Computed values

## Cu2In2MgS5 in #8, V(In)^× center, In-rich growth conditions
r²SCAN results
formation energy E_f: 2.26 eV

## Al4Mo2Sc in #139, V(Mo)^× center, 28-site supercell, all Δμ = 0 relative to the elemental phases
GGA-PBEsol results
formation energy E_f: 2.05 eV

## AgInMn2Te4 in #121, V(In)^× center, In-rich growth conditions
r2SCAN+rVV10 results
formation energy E_f: 3.45 eV

## Zn4Se3Te in I-42m, neutral Se-on-Te antisite, 32-atom cell, from the pure elements
GGA-PBEsol results
formation energy E_f: -0.57 eV

## AsBr2IZn3 in #6, V(Zn)^× center (next to 1 As, 1 Br and 2 I), 28-site supercell, all Δμ = 0 relative to the elemental phases
HSE results
remark: doubtful: it includes the strain energy of another functional's geometry
formation energy E_f: 1.90 eV

## Al2CoMn in #225, V(Co)^× center, 32-site supercell, all Δμ = 0 relative to the elemental phases
GAM results
remark: doubtful: it includes the strain energy of another functional's geometry
formation energy E_f: 3.10 eV

## rock-salt scandium mononitride, N(i)^× center, 32-atom simulation cell, Sc-rich chemical potentials
r²SCAN results
formation energy E_f: 8.69 eV

## Al8PdTi2 in #123, V(Al)^× center (site 1 of 3), 44-site supercell, all Δμ = 0 relative to the elemental phases
GGA-PBEsol results
remark: doubtful
formation energy E_f: 1.36 eV

## Mn2O6SnZn in #146, V(Mn)^× center (site 1 of 2), 40-site supercell, all Δμ = 0 relative to the elemental phases
BLYP results
remark: doubtful: it includes the strain energy of another functional's geometry
formation energy E_f: 1.70 eV

## Cd3S4Zn in #156, V(Cd)^× center (site 1 of 6), 48-site supercell, all Δμ = 0 relative to the elemental phases
HSE results
remark: doubtful: it includes the strain energy of another functional's geometry
formation energy E_f: 5.11 eV

## La5SbSi2 in #69, V(La)^× center (site 1 of 3), 32-site supercell, all Δμ = 0 relative to the elemental phases
optB88-vdW results
remark: doubtful: it includes the strain energy of another functional's geometry
formation energy E_f: 0.91 eV

## Al8NP7 in P-4m2, neutral P interstitial, 64-atom cell, from the pure elements
HSE results
remark: doubtful: it includes the strain energy of another functional's geometry
formation energy E_f: 3.40 eV

## EuRhSi3 in #107, V(Eu)^× center, 25-site supercell, all Δμ = 0 relative to the elemental phases
GGA-PBEsol results
formation energy E_f: 4.48 eV

## Hf2Ti4In3 in C2/m, neutral Hf-on-In antisite (next to 4 Hf, 2 In and 6 Ti), 27-atom cell, from the pure elements
MACE-MPA-0 (machine-learned potential) results
formation energy E_f: 0.35 eV

## Br6Li2Pd in #162, Li(Br)^× center, 27-site supercell, all Δμ = 0 relative to the elemental phases
DFT-LDA results
remark: doubtful: it includes the strain energy of another functional's geometry
formation energy E_f: -1.05 eV

## CrNb2 in #139, B(i)^× center, 27-atom simulation cell, Nb-rich chemical potentials
HSE results
remark: doubtful: it includes the strain energy of another functional's geometry
formation energy E_f: 0.35 eV

## Ca14Si19 in #167, V(Si)^× center, Wyckoff position 12c at (0, 0, 0.15), Si-rich limit
r²SCAN results
formation energy E_f: 0.96 eV

## brownmillerite-type C2A, V(O)^× center, Wyckoff position 8c at (0.14, 0.06, 0.48), O-rich limit
r²SCAN results
formation energy E_f: 6.32 eV

## Rh2CoAl3 in P4/mmm, neutral Rh-on-Co antisite, 24-atom cell, from the pure elements
GGA-PBEsol results
formation energy E_f: -0.86 eV

## BaCrO4 (barium chromate(VI)) in #62, V(Cr)^× center, Cr-rich growth conditions
r²SCAN results
formation energy E_f: 10.27 eV

## ErHfN2 in #194, V(N)^× center, N-rich growth conditions
r²SCAN results
formation energy E_f: 4.00 eV

## As3La8NP3 in #166, V(As)^× center, 30-site supercell, all Δμ = 0 relative to the elemental phases
r2SCAN+SOC results
remark: doubtful: it includes the strain energy of another functional's geometry
formation energy E_f: 3.64 eV

## Ce2NiGa10 in I4/mmm, neutral Ga vacancy (site 2 of 4), 26-atom cell, from the pure elements
MACE-MPA-0 (machine-learned potential) results
formation energy E_f: 0.24 eV

## SnSi5C3Ge3 in Pmm2, neutral Sn-on-Si antisite (site 4 of 5), 48-atom cell, from the pure elements
PET-MAD-S 1.6 (machine-learned potential) results
formation energy E_f: 0.74 eV